Formula & Space group & Theory & Superconducting temperature at other mu star (0.10) [K] & Superconducting temperature at other mu star (0.16) [K] \\
\hline
W3Mo & P2/m & PBEsol + spin-orbit coupling & 0.00 & 0.00 \\
trigonal Zn2PtSc3 & P-3m1 & PBEsol + spin-orbit coupling & 1.9 & 0.74 \\